Calculations on K5OBr2Cl in Immm with r²SCAN+rVV10 yield a ΔEf of -1.75 eV/atom.
Calculations on PuMgRuRh in No. 216 with r2SCAN yield an ε′(633 nm) of 1.3 and an Im(ε) at 633 nm of 22.
Calculations on a neutral Rh-on-Ti antisite in TiWRh3Co3 in P-4m2 (32-atom cell) with HSE06 yield a density of electronic states g(E) within roughly 0.4 eV on either side of the Fermi level of 0.557 states/eV per atom.
With r2SCAN, we obtain for YV₂Ru₂ in No. 139 a maximum spin moment within an atomic sphere of 0.53 μ_B.
Calculations on K₂NdP₅O₁₅ in No. 9 with r2SCAN yield a stiffness coefficient c44 of 25.6 GPa, a stiffness coefficient c55 of 32.7 GPa, a stiffness coefficient c66 of 31.8 GPa, a stiffness coefficient c15 of -2.0 GPa, a stiffness coefficient c25 of -0.9 GPa and a stiffness coefficient c35 of 5.0 GPa.
Calculations on Zr₂TiNi₄P₄ in No. 6 with r2SCAN (remark: metallic, and in good metals electrons carry most of the heat) yield a K/G of 1.84, a longitudinal elastic wave velocity (vl) of 6.77 km s⁻¹, a speed of sound (transverse waves) of 3.80 km s⁻¹, an average sound velocity of 4.23 km s⁻¹, a θD of 520 K and an amorphous limit of the lattice thermal conductivity of 1.4 W m-1 K-1.
With r2SCAN, we obtain for Zr₆C₅ in No. 15 a stiffness coefficient c46 of -9.2 GPa.
With r2SCAN, we obtain for MoAl₂ in No. 65 (in the TaAl₂ lattice) a lowest ω_opt(Γ) (< 0 if imaginary) of 135.9 cm^-1.
Calculations on La₄S₃(010) surface in No. 65 with r2SCAN yield an E_surf of 0.66 J/m^2.
Calculations on CsNb₃GeAs₄ in No. 191 (non-spin-polarized) with r²SCAN+rVV10 yield a D_calc of 5.77 g/cm3, a cohesive energy per atom of 4.61 eV/atom and a density of states at the Fermi level of 0.21 per eV per atom.
Calculations on Cs2TeF7 in C2/c with r2SCAN yield an EFG tensor eigenvalue Vzz for Cs of 4.07 ×10²¹ V/m², a cesium electric field gradient (EFG) asymmetry parameter of 0.69, a Cs quadrupolar coupling constant CQ (absolute value) of 0.338 MHz, a max. NQR freq. (Cs) of 0.069 MHz, an EFG tensor eigenvalue Vzz for Te of 4.96 ×10²¹ V/m² and a tellurium electric field gradient (EFG) asymmetry parameter of 0.57.
Calculations on La₆CuAg₅ in No. 65 with r2SCAN yield a R at λ = 450 nm of 47 %, a R at λ = 550 nm of 52 %, a R at λ = 633 nm of 52 % and a R at λ = 650 nm of 53 %.
With optB86b-vdW+SOC, we obtain for FeRhNi₄ in No. 38 a total magnetic moment per atom of 1.02 Bohr magnetons per atom.
Calculations on Si on Ge's site next to a vacancy of Ge in rutile GeO2 in P42/mnm with HSE06 (remark: Si_Ge–v_Ge(+2) can rearrange into a lower defect; Si_Ge–v_Ge can rearrange into a lower defect; another spin is within 0.1 eV) yield a defect magnetic moment μ in the q = +2 state of 6 μ_B.
Calculations on Li₂C₂N₈·2H₂O in No. 2 (temperature: 300 K) with r²SCAN+rVV10 yield a median group velocity of heat-carrying phonons along the direction of highest thermal conductivity of 3.1 km s⁻¹.
With r²SCAN + spin-orbit coupling, we obtain for Na₃NbO₄ in No. 12 a spin-splitting energy ΔE (VB) of 0.00 meV, an α (VB spin splitting) of 0.00 eV Å, a SOC-induced conduction-band spin splitting of 0.00 meV and a spin-splitting parameter α of the conduction band of 0.00 eV Å.